First-principles data

ordered Hf$_{0.75}$Ti$_{0.25}$RhBi (P$\bar{4}$3m)
functional: DD-r2SCANH
computed energy band gap: 1.12 eV

Ti$_{4}$C$_{3}$O (R$\bar{3}$m)
functional: r²SCAN
ħω_max: 89 meV

Ca$_{4}$P$_{2}$Se (R$\bar{3}$m)
functional: r²SCAN
ΔH$_{f}$: -1.46 eV atom⁻¹

Rb2KBiBr6 (P21/c)
functional: r2SCAN shifted to the HSE06 gap+SOC
refractive index for 589 nm light polarised at an angle of 5° to the a-axis: 1.99
589 nm index of refraction with vibration direction nearly normal to (001): 1.99
refractive index along the b axis at 589 nm: 2.00

BaCuBr3 (P21/c), (10-2) surface
functional: r2SCAN+rVV10
surface energy γ: 0.31 J m-2

Cs2SnI4 (I4/mmm)
functional: r2SCAN+rVV10
mean Bader basin volume V$_{Bader}$ of Cs: 43.4 Å³
mean Bader basin volume V$_{Bader}$ of Sn: 23.4 Å³
mean Bader basin volume V$_{Bader}$ of I: 55.6 Å³

NaErSe$_{2}$ (R$\bar{3}$m)
functional: r²SCAN
ΔH$_{f}$: -1.99 eV atom⁻¹

Sr$_{2}$SnTe$_{3}$Se (Ama2)
functional: HSE
ΔH$_{f}$: -1.26 eV atom⁻¹

YTiF$_{6}$ (Immm)
functional: r2SCAN+U
average electron effective mass: 3.90 mₑ

ZnAl2O4 spinel (Fd-3m), on the r2SCAN structure
functional: HISS
computed energy band gap: 7.13 eV

2H-WSe2 (P63/mmc), Cr on W's site
functional: HSE
reorganisation energy λ for electron capture by a centre of charge 0: 0.17 eV
avg. phonon energy (e⁻ capture at q = 0): 19 meV
lower bound on the Huang–Rhys factor S for electron capture in charge state 0: 9.2

CsGeBrF$_{2}$ (P2$_{1}$/m)
functional: r2SCAN+rVV10
Cs 5p PDOS per atom integrated over occupied states: 6.0
occupied Cs 5p band centre relative to the VBM: -6.71 eV
Ge 4s PDOS per atom integrated over occupied states: 1.6
occupied Ge 4s band centre relative to the VBM: -4.61 eV
Ge 4p PDOS per atom integrated over occupied states: 1.2
occupied Ge 4p band centre relative to the VBM: -2.95 eV

Sc$_{6}$PtAl$_{5}$ (Cmmm)
functional: r²SCAN
average Bader charge of Sc: 1.38 e
average Bader charge of Pt: -2.42 e
average Bader charge of Al: -1.17 e

zirconium tetrafluoride (P2$_{1}$/c)
functional: r²SCAN
static dielectric constant: 10.3

Sr$_{2}$CuIn$_{3}$ (Cm)
functional: r²SCAN
ρλ figure of merit along the worst transport axis: 28.3 ×10⁻¹⁶ Ω m²

Sc$_{2}$Fe$_{5}$AlB$_{2}$ (P4/mbm)
functional: r2SCAN+SOC
MCA constant: 1.38 MJ/m³
magnetocrystalline anisotropy energy: 0.21 meV per magnetic atom
μ₀H_K: 4.6 T
κ (magnetic hardness): 1.76
BH_max limit: 111 kJ/m³
spin magnetisation: 0.75 T

Ti4NbAu3 (P4/mmm)
functional: r²SCAN
density of states at the Fermi level with spin-orbit coupling: 0.94 per eV per atom

P42/nmc HfO2(100) on C2/c NdNbO4(010)
functional: r2SCAN+rVV10 with HSE06 band edges
remark: 4f levels left out
valence band offset ΔE$_{v}$ (positive if lower in NdNbO$_{4}$): 1.13 eV
conduction band offset ΔE$_{c}$ (positive if lower in NdNbO$_{4}$): 2.25 eV

tetragonal Cs4USe5 (I4, No. 79)
functional: HSE
computed lowest direct bandgap: 1.87 eV
computed band gap with SOC: 1.38 eV
computed minimum direct band gap with spin-orbit coupling: 1.48 eV

HfPd$_{2}$In (P4/mmm), +1.6% (001) biaxial strain
functional: HSEsol+SOC
near-Fermi-level density of states (DOS, window half-width ≈ 0.2 eV): 0.369 states/eV per atom
average Fermi velocity: 5.103 10⁵ m/s
energy relative to the unstrained structure: 6.001 meV/atom
direction-averaged in-plane stress σ$_{ip}$ (positive for tension): 3.391 GPa

InGaAl3As5 (Imm2)
functional: r²SCAN
static dielectric constant: 11.7

Ba$_{2}$GeP$_{2}$ (P2$_{1}$/c), at a temperature of 600 K
functional: r2SCAN+rVV10
κ$_{L}$ along a in a single 100 nm grain: 0.86 W m-1 K-1
intragranular κ$_{lat}$ along the b axis (grain size 100 nm): 0.96 W m-1 K-1
c-axis lattice thermal conductivity of a single 100 nm grain: 0.99 W m-1 K-1

Y$_{2}$Si(PO$_{4}$)$_{2}$(P$_{2}$O$_{7}$) (P2$_{1}$2$_{1}$2)
functional: r²SCAN
density: 3.02 g/cm^3

CaMoF$_{5}$ (P2$_{1}$/c)
functional: r2SCAN+U
VB1–VB2 splitting in the spin channel of the VBM: 0.00 eV
energy distance to the opposite-spin VBM: 2.99 eV